First-principles data

r2SCAN run on Pt₂MnAl (No. 123) finished: bulk modulus = 188 GPa
r2SCAN run on CaMg₃Pd₄ (No. 123) finished: bulk modulus = 87 GPa
r2SCAN+rVV10 run on Na₂SnSe₃ (No. 14) finished: bulk modulus = 18 GPa
r2SCAN run on YSc₂Ni₄Si₄ (No. 71) finished: bulk modulus = 145 GPa
r2SCAN+U run on Mg₃Mn₅O₄(BO₃)₄ (No. 1) finished: bulk modulus = 134 GPa
r2SCAN+U run on YVSbO6 (Cc) finished: bulk modulus = 159 GPa
r2SCAN run on BaAg₄Si₂ (No. 65) finished: bulk modulus = 75 GPa
r2SCAN run on Sr₆Ag₅ (No. 71) finished: bulk modulus = 26 GPa
PBEsol run on Nb₃Mo₅ (No. 65) finished: bulk modulus = 243 GPa
r2SCAN run on La₃Zn₈In₃ (No. 71) finished: bulk modulus = 68 GPa
SevenNet-l3i5+D3(BJ) (machine-learned potential) run on CsKHgO₂ (No. 107) finished: bulk modulus = 25 GPa
r2SCAN run on Y₂Ni₃Zn (No. 194) finished: bulk modulus = 112 GPa
r2SCAN run on Zn2AlAsO6 (C2/c) finished: bulk modulus = 181 GPa
r2SCAN run on Zr3Fe2Ge4 (C2/m) finished: bulk modulus = 131 GPa
MACE-MPA-0 (machine-learned potential) run on InSbSe₂ (No. 123) finished: bulk modulus = 41 GPa
r2SCAN run on Na₂UTeO₇ (No. 40) finished: bulk modulus = 85 GPa
PBEsol run on ordered In₀.₂Al₀.₈P₀.₈As₀.₂ (No. 82) finished: bulk modulus = 80 GPa
r2SCAN+rVV10 run on Pt2S3 (R-3m) finished: bulk modulus = 59 GPa
r2SCAN run on IrF₃ (No. 227) finished: bulk modulus = 39 GPa
PET-OMat-S+D3(BJ) (machine-learned potential) run on wurtzite CdTe (P63mc) finished: bulk modulus = 41 GPa; vs experiment: CdTe (F-43m): bulk modulus 43.7 GPa
r2SCAN+rVV10 run on ordered Cs₀.₇₅Li₀.₂₅F (No. 167) finished: bulk modulus = 29 GPa
PBEsol run on Sc₃AsTe₂ (No. 12) finished: bulk modulus = 75 GPa
r2SCAN run on scheelite-type BiAsO₄ finished: bulk modulus = 143 GPa
r2SCAN run on Hf₂W₃Tc₂Zn (No. 123) finished: bulk modulus = 217 GPa